hcp FeH (space group P63/mmc) by DFT-PBE -> volume 7 Å³ per atom
K4GeSe4 (space group P-43n) by r2SCAN+rVV10 -> static dielectric constant 6
HgPt2Se3 (space group R-3m) by DFT-HSE06 -> calculated least direct gap 0.85 eV
hexagonal diamond Si (space group P63/mmc), +2.25% shear strain between [1-100] and [11-20] by DFT-PBEsol -> mean distance to the nearest neighbour 2.339 Å, shortest distance from Si to its first shell of neighbours 2.339 Å, longest distance from Si to its first shell of neighbours 2.365 Å